Calculated properties

r²SCAN predicts that Ag1 Rh1 S2 (R3m, rhombohedral) has a formation energy relative to the convex hull of 38 meV atom⁻¹, a cohesive energy (E_coh) of 3.98 eV atom⁻¹ and a calculated density of 6.28 g/cm3.